DFT (r2SCAN) gives GdCu3S3 (R-3) a net moment per formula unit of 0.00 μB.
DFT (r2SCAN) predicts that LiZrIn2 (Fm-3m) has a magnetic moment of 0.00 μB/formula unit.
DFT (r2SCAN) predicts that monoclinic RbNa₂ScF₆ (rubidium sodium scandium fluoride) (Pc, no. 7) has a total spin moment per formula unit of 0.00 μB.
DFT (PBE) gives CoRh2Te4 (Fd-3m) a total spin moment of 0.68 μB per formula unit.
r2SCAN+rVV10 gives VF5 (I4) a total spin moment of 0.00 μB/formula unit.
r2SCAN+U predicts that monoclinic Ca₃Ti₅O₁₂ (calcium titanium oxide) (C2/c, no. 15) has a net magnetic moment per formula unit of 0.00 μB.
DFT (r2SCAN) predicts that rhombohedral intermetallic Ti₆Cr₇ (R3̄m, no. 166) (remark: the magnetic order is undecided) has a net moment of 0.31 μB per formula unit.
DFT (r2SCAN) gives orthorhombic intermetallic LuY₂Pt (Pnma, no. 62) (remark: the magnetic order is undecided) a magnetic moment per formula unit of 0.43 μB.
r2SCAN+rVV10 gives La4Zn2O (I4/mmm) a magnetic moment of 0.00 μB per formula unit.
revPBE predicts that cubic intermetallic FeCoMn₂ (Fm3̄m, no. 225) (remark: another spin order may be lower) has a net magnetic moment per formula unit of 7.08 μB.
r2SCANh gives tetragonal LuOI (P4/nmm, no. 129) a net magnetic moment of 0.00 μB/formula unit.
r2SCAN+rVV10 predicts that CdAlSbSe (I212121) has a magnetic moment of 0.00 μB/formula unit.
r2SCAN+rVV10 predicts that CrIr3 (P63/mmc) has a net magnetic moment of 0.93 μB per formula unit.
hybrid DFT (HSE06) predicts that orthorhombic ScTe₅ (scandium telluride) (Cmcm, no. 63) has a net moment of 0.00 μB per formula unit.
DFT (r2SCAN) predicts that tetragonal HfNi₂B₂ (hafnium nickel boride) (I4/mmm, no. 139) has a net moment of 0.00 μB per formula unit.
r2SCAN+rVV10 predicts that Co4Pt (Immm) (remark: another spin order may be lower) has a net moment of 8.02 μB/formula unit.
DFT (LDA) predicts that tetragonal VSe₂ (vanadium selenide) (P4₂/mnm, no. 136) has a net magnetic moment per formula unit of 0.00 μB.
r2SCAN+rVV10 predicts that tetragonal KRh₂P₂ (potassium rhodium phosphide) (I4/mmm, no. 139) has a total spin moment of 0.00 μB per formula unit.
DFT (r2SCAN) gives Mn2ZnAs2 (P-3m1) (remark: in its own antiferromagnetic order) a total magnetic moment of 0.00 μB/formula unit.
DFT (r2SCAN) predicts that ThB2O5 (P21/c) has a net moment per formula unit of 0.00 μB.
DFT (r2SCAN) predicts that monoclinic Sc₆SeS₃ (P2₁/m, no. 11) (remark: the magnetic order is undecided) has a total spin moment of 0.66 μB/formula unit.
r2SCAN+rVV10 predicts that monoclinic As₄O₈ (C2/c, no. 15) has a magnetic moment of 0.00 μB/formula unit.
hybrid DFT (HSE06) predicts that tetragonal NpPd₂Si₂ (neptunium palladium silicide) (I4/mmm, no. 139) (remark: not the ground state) has a magnetic moment per formula unit of 4.19 μB.
DFT (r2SCAN) gives orthorhombic intermetallic Ca₄NiPt₄Ag (Pmmm, no. 47) a total magnetic moment per formula unit of 0.25 μB.